ScMgTl2 [P4/mmm] was studied in r2SCAN meta-GGA, where its interband ε2 at 0.5 eV equals 33, its interband ε2 at 0.75 eV equals 37, its interband ε2 at 1 eV equals 56, its interband ε2 at 1.25 eV equals 55, its interband ε2 at 1.5 eV equals 38 and its interband ε2 at 2 eV equals 22.

La3Rh3Bi4 [I-43d] was studied in r2SCAN+rVV10, where its interband ε2 at 0.5 eV equals 88, its interband ε2 at 0.75 eV equals 55, its interband ε2 at 1 eV equals 21, its interband ε2 at 1.25 eV equals 23, its interband ε2 at 1.5 eV equals 19 and its interband ε2 at 2 eV equals 10.

orthorhombic PdSe2 [Pbca] was studied in r2SCAN+rVV10, where its interband ε2 at 3 eV equals 12 and its interband ε2 at 5 eV equals 6.1.

Within r2SCAN meta-GGA, hexagonal hafnium aluminum tin nitride (Hf4AlSnN2) [P-6m2] is found to have an interband ε2 at 3 eV of 17 and an interband ε2 at 5 eV of 6.8.